First-principles data

Crystal & Symmetry & Theory & Result \\
\hline
Mo5RuH5 & P3m1 & r2SCAN meta-GGA & unit cell volume (11 atoms) 100.8 Å³; volume per atom 9.160 Å³ \\
NaTbTe2 & R-3m & rMS-RPBEl & conventional cell volume (hexagonal axes, 12 atoms) 398.6 Å³ \\
ordered LiMg0.5Cd0.5As & P-4m2 & DFT (PBEsol) & unit cell volume (6 atoms) 118.8 Å³ \\
LiAl(CO3)2 & R-3 & r2SCAN meta-GGA & conventional cell volume (hexagonal axes, 30 atoms) 260.1 Å³ \\
ordered Rb0.5K0.5Br & Fm-3m & DFT (PBEsol) & unit cell volume (16 atoms) 515.1 Å³ \\
WSSe & R3m & r2SCAN+D3(BJ) & unit-cell volume (hexagonal axes) 172.9 Å³; number of atoms in the cell 9 \\
Mg2InGa3O8 & R-3m & DFT (PBE) & unit cell volume (hexagonal axes) 479.4 Å³; number of formula units Z 3 \\
Cd2SeTe & P3m1 & PBE+D3 & unit cell volume 128.4 Å³; number of formula units Z 1 \\
Sc2PdAg & Fm-3m & WC & cell volume 293.7 Å³; number of atoms in the cell 16; volume per atom 18.36 Å³ \\
trisodium yttrium hexafluoride (Na3YF6) & Fm-3m & SCAN & volume of the conventional unit cell (Z = 4) 632.6 Å³ \\
Ta5N6 & P63/mcm & r2SCAN meta-GGA & unit cell volume 242.7 Å³; number of formula units Z 2; volume per atom 11.03 Å³ \\
CaAl2ZrO6 & R32 & rigid-ion Morse (force field) & cell volume V (hexagonal axes) 298.4 Å³; number of atoms in the cell 30 \\
Sn2Sc2Se5 & P-3m1 & r2SCAN+rVV10 & volume of the conventional unit cell 230.0 Å³; number of atoms in the cell 9 \\
ZrTeHI & R3m & BEEF-vdW & unit cell volume (hexagonal axes, Z = 3) 295.3 Å³; volume per atom 24.61 Å³ \\
hexagonal-diamond Ge & P63/mmc & DFT (PBE) & unit cell volume (4 atoms) 95.80 Å³; volume per atom 23.95 Å³ \\
Na2BeSiO4 & Pmn21 & r2SCAN meta-GGA & cell volume 171.5 Å³; number of formula units Z 2 \\
inverse perovskite Sr3NSb & - & HSE06 hybrid DFT & cell volume (5 atoms) 139.5 Å³; volume per atom 27.89 Å³ \\
lanthanum(III) oxide (La2O3) & R-3c & rMS-RPBEl & conventional cell volume (hexagonal axes, 30 atoms) 535.2 Å³; volume per atom 17.84 Å³ \\
CoWP & Pnma & DFT (PBE) & volume of the conventional unit cell 146.6 Å³; number of atoms in the cell 12 \\
calcium boride (CaB6) & Pm-3m & r2SCANh & unit cell volume (Z = 1) 70.63 Å³ \\
Sr3AlO & Pm-3m & r2SCAN meta-GGA & cell volume 138.1 Å³; number of formula units Z 1; volume per atom 27.62 Å³ \\
Li2BeGeS4 & I-42m & r2SCAN meta-GGA & unit cell volume 290.1 Å³; number of atoms in the cell 16 \\
Ba3As2P4N8O6 & P-1 & r2SCANh & cell volume (23 atoms) 313.7 Å³ \\
ScGa3O6 & R-3m & r2SCAN meta-GGA & cell volume V (hexagonal axes) 318.6 Å³; number of formula units Z 3 \\
C12H8N2Te4 & P-1 & HSE06+D3(BJ) & unit-cell volume 324.1 Å³; number of atoms in the cell 26 \\
Zn5S2Te3 & R3m & Stillinger-Weber (force field) & conventional cell volume (hexagonal axes) 750.1 Å³; number of atoms in the cell 30 \\
TiSb12O20 & I23 & r2SCAN meta-GGA & cell volume (Z = 2) 997.3 Å³; volume per atom 15.11 Å³ \\
ordered Cd0.5Mg0.5Se0.25Te0.75 & R3m & PET-OMAD-S (machine-learned potential) & unit cell volume (hexagonal axes, 24 atoms) 772.2 Å³ \\
CaTi6O13 & P-1 & r2SCAN meta-GGA & unit cell volume 256.2 Å³; number of formula units Z 1; volume per atom 12.81 Å³ \\
TaWMo2C4 & P2/m & DFT (PBEsol) & unit cell volume 83.02 Å³; number of atoms in the cell 8 \\
Cs2Hg2TeS2 & Amm2 & r2SCAN+rVV10 & unit-cell volume (14 atoms) 596.4 Å³ \\
Ti5Zn & P-62m & r2SCAN meta-GGA & unit cell volume 99.72 Å³; number of atoms in the cell 6 \\